compound, symmetry, theory, RPA underestimation of the cohesive energy [eV atom⁻¹]
Sr3MgO4, Amm2, derived from diffusion Monte Carlo on cohesion (with LDA's fixed nodes) and from the RPA on formation and cohesion (on r²SCAN's orbitals), 0.15